InAsS [Pnma] / r2SCAN+rVV10 / conventional cell volume: 296.0 Å³ / number of formula units Z: 4 / volume per atom: 24.67 Å³
Sn2LaTaO6 [Pmm2] / PBEsol / unit cell volume (Z = 1): 166.0 Å³
B1 lithium chloride / PBE+D3(BJ) / volume of the unit cell: 128.9 Å³ / number of formula units Z: 4
Zr2Se [P63/mmc] / HISS / unit cell volume: 129.3 Å³ / number of formula units Z: 2
Na2MnCl4 [Pbam] / PBE / unit cell volume (14 atoms): 327.3 Å³
KLaTi2O6 [P4/mmm] / HSE06 / cell volume (Z = 1): 118.2 Å³ / volume per atom: 11.82 Å³
Al2Ta6O11 [P-3m1] / r2SCAN / volume of the unit cell (Z = 1): 221.5 Å³
ReNi2Ir [I-4m2] / PBE / unit cell volume: 101.8 Å³ / number of formula units Z: 2
LiCo3Ga4 [Pmmm] / r2SCAN / cell volume V (8 atoms): 96.96 Å³
BaCdSn [P63/mmc] / PET-OMAD-S (machine-learned potential) / cell volume V: 195.1 Å³ / number of formula units Z: 2
KRhO2 [R3m] / MACE-MPA-0 (machine-learned potential) / unit cell volume (hexagonal axes, Z = 3): 161.4 Å³ / volume per atom: 13.45 Å³
CdZnTe2 [Pmm2] / PBEsol / volume of the unit cell: 371.0 Å³ / number of formula units Z: 3 / volume per atom: 30.92 Å³
ordered Cd0.5Hg0.5S0.25Te0.75 [R3m] / r2SCAN / unit cell volume (hexagonal axes, 24 atoms): 789.7 Å³ / volume per atom: 32.90 Å³
YScZr [I4mm] / optB88-vdW / unit cell volume: 154.9 Å³ / number of atoms in the cell: 6 / volume per atom: 25.81 Å³
AlInO2 [I4mm] / r2SCAN / volume of the unit cell: 120.0 Å³ / number of formula units Z: 2
FeSi-type rhenium monosilicide / rev-vdW-DF2 / unit-cell volume (8 atoms): 109.8 Å³ / volume per atom: 13.72 Å³
VW(BO3)2 [R-3] / r2SCAN+U / cell volume (hexagonal axes, 30 atoms): 288.3 Å³
Mg2LaZn2 [Fmmm] / PBEsol / unit cell volume (Z = 4): 446.4 Å³ / volume per atom: 22.32 Å³
In4PAsBi2 [Amm2] / PBEsol / volume of the unit cell: 512.1 Å³ / number of atoms in the cell: 16
Li8WSe3O16 [P2] / HSE06 / cell volume V: 278.2 Å³ / number of atoms in the cell: 28
Y4Rh2In5 [P2/m] / r2SCAN / unit cell volume: 264.9 Å³ / number of atoms in the cell: 11
V2SbAsS6 [Cm] / PBE+D3(BJ) / cell volume: 412.2 Å³ / number of formula units Z: 2
ordered CuGa0.5In0.5S2 [I-4] / PBE / unit cell volume: 328.0 Å³ / number of atoms in the cell: 16 / volume per atom: 20.50 Å³
Hf3N4 (hafnium(IV) nitride) [Pnma] / r2SCAN / unit cell volume (Z = 4): 322.3 Å³